SrAl2O4 [P21/m, No. 11] by AM05 → volume of the conventional unit cell 156.0 Å³, number of atoms in the cell 14
rhombohedral NiF3 [R-3c, No. 167] by DFT (r2SCAN) → volume of the conventional unit cell (hexagonal axes) 254.2 Å³, number of atoms in the cell 24
SrAgSeCl [P4/nmm, No. 129] by DFT-PBE → volume of the conventional unit cell 199.1 Å³, number of formula units Z 2
Ba2PbWO6 [C2/m, No. 12] by DFT-PBEsol → volume of the conventional unit cell (20 atoms) 317.5 Å³
ordered Ge0.375Si0.625 [Cm, No. 8] by AM05 → volume of the conventional unit cell 341.6 Å³, number of atoms in the cell 16
tetragonal Y2Ge2O7 by HSEsol → volume of the conventional unit cell 561.9 Å³, number of formula units Z 4
CoNi3Fe2 [P2/m, No. 10] by DFT-PBEsol → volume of the conventional unit cell 63.99 Å³, number of atoms in the cell 6, volume per atom 10.66 Å³
Ir4Bi4SeS3 [R3, No. 146] by PET-MAD-S 1.6 (machine-learned potential) → volume of the conventional unit cell (hexagonal axes, 36 atoms) 726.1 Å³, volume per atom 20.17 Å³
Ti2NbNi3Cu3Al3 [Imm2] by MACE-MPA-0 (machine-learned potential) → volume of the conventional unit cell 321.4 Å³, number of formula units Z 2
Cl [Cmce, No. 64] by rev-vdW-DF2 → volume of the conventional unit cell (8 atoms) 203.3 Å³
Ag2HgSiTe4 [I-4] by r2SCAN+rVV10 → volume of the conventional unit cell (Z = 2) 496.6 Å³, volume per atom 31.04 Å³
WMo [Amm2] by EAM (force field) → volume of the conventional unit cell 190.4 Å³, number of formula units Z 6
SnGeSi2O8 [P3m1] by DFT-PBEsol → volume of the conventional unit cell 244.6 Å³, number of atoms in the cell 12, volume per atom 20.39 Å³
CdHg2ZnTe4 [R3m, No. 160] by PET-OMat-S (machine-learned potential) → volume of the conventional unit cell (hexagonal axes) 837.8 Å³, number of formula units Z 3
GaAlN2 [P-3m1, No. 164] by SCAN+rVV10 → volume of the conventional unit cell 83.16 Å³, number of formula units Z 2
L12 CuPt3 [Pm-3m, No. 221] by DFT-PBE → volume of the conventional unit cell 59.06 Å³, number of atoms in the cell 4